r2SCAN meta-GGA predicts that cubic Sc4H7 in No. 215 has a mass loss as H2 in the first decomposition step of 3.78 %.